Within r2SCAN, a (112) slab of TiW3 (Immm) (outermost layer TiW3, subsurface TiW3) is found to have a directionally averaged tensile surface stress of 3.9 N/m.